Computed values

With PBEsol, we obtain for ZnHg3S2Se2 (C2) a conventional cell volume (16 atoms) of 404.2 Å³ and a volume per atom of 25.26 Å³. With WC, we obtain for AlCu (R-3m) a conventional cell volume (hexagonal axes) of 80.57 Å³ and a number of formula units Z of 3. Calculations on MnTeCl6 (C2/m) with r²SCAN+U+rVV10 yield a conventional cell volume (Z = 2) of 438.7 Å³. With rVV10, we obtain for CaH2S2 (P-3m1) a conventional cell volume of 95.60 Å³ and a number of atoms in the cell of 5.